{"formula": "CoMnSe2", "sg": "#115", "xc": "GW (G0W0 from HSE06)", "calculated least direct gap [eV]": 2.35, "calculated band gap with spin-orbit coupling [eV]": 1.45, "distance between the two spins' valence tops [eV]": 0.89, "distance between the two spins' conduction bottoms [eV]": 0.96, "quasiparticle weight at valence top": 0.76, "quasiparticle weight at conduction bottom": 0.71}
{"formula": "Cs2PaI5Cl", "sg": "I4mm", "xc": "r²SCAN+rVV10", "net moment [μB/atom]": 0.00}
{"formula": "iron dichloride (FeCl2)", "sg": "#12", "xc": "HSE06", "electronic permittivity": 3.34, "refractive index": 1.83, "birefringence": 0.197, "reflectance below the gap": 0.086, "electronic polarisability [Å³ per formula unit]": 6.79, "experiment": "FeCl2 (lawrencite, R-3m): refractive index 1.567 (at 589 nm)"}
{"formula": "Na4IrSbO6", "sg": "#5", "xc": "r2SCAN", "r2SCAN gap without the coupling [eV]": 1.78}
{"formula": "Sc2Zn6Sn3", "sg": "#189", "xc": "r2SCAN", "absorption of a small sphere in water (400 to 700 nm) [μm²/μm³]": 9.2, "absorption of a small sphere in water (700 to 1350 nm) [μm²/μm³]": 2.1}
{"formula": "lead disulfide (PbS2)", "sg": "#205", "xc": "rev-vdW-DF2", "density [g/cm³]": 5.44, "energy above competing phases [meV/atom]": 60}
{"formula": "PtSe(101) surface", "sg": "#131", "case": "Se-terminated, with 2 Pt beneath, from the bulk band edges", "xc": "r2SCAN", "surface electron affinity [eV]": 5.45}
{"formula": "FeCr2SeS3", "sg": "Imm2", "xc": "r2SCAN", "energy above hull [meV/atom]": 2, "cohesive energy [eV/atom]": 4.16, "density [g/cm³]": 4.31}
{"formula": "beta-bismuth(III) fluoride", "xc": "r2SCAN", "mean phonon frequency (Bi) [cm-1]": 105, "mean phonon frequency (F) [cm-1]": 237}
{"formula": "Cs2Sn3Br8", "sg": "#12", "xc": "r²SCAN+rVV10", "calculated band gap [eV]": 2.65}
{"formula": "CaPAs", "sg": "P21/m", "xc": "MACE-MPA-0 (machine-learned potential)", "volume [Å³/atom]": 22.0}
{"formula": "TaN", "sg": "P-62m", "case": "(10-10) surface, ending in half a plane of TaN over Ta", "xc": "r2SCAN", "work function [eV]": 4.35, "experiment": "TaN (phase not stated): work function 4.3 eV (film, approximate, gate metal)"}